Sr₄Ru₂O₉ in P321 | r2SCAN meta-GGA | total spin moment per formula unit: 0.00 μB
FeB in I4₁/amd | SCAN+rVV10 | total spin moment per formula unit: 1.54 μB
Pd₂Pt₂Cu₅Au₁₁ in C2/m | r2SCAN meta-GGA | total spin moment per formula unit: 0.00 μB
Na2SnI4 in Fmmm | r2SCAN meta-GGA | total spin moment per formula unit: 0.00 μB
CsY₆Bi₂Te₅ in P3m1 | r2SCAN meta-GGA | total spin moment per formula unit: 0.00 μB
BaZn₂N₂ in I4/mmm | r2SCAN+rVV10 | total spin moment per formula unit: 0.00 μB
SrAgAs in P6₃/mmc | HSE06 hybrid DFT | total spin moment per formula unit: 0.00 μB
MgMn₂P₂ in P-3m1 | r2SCAN+rVV10 | total spin moment per formula unit: 0.00 μB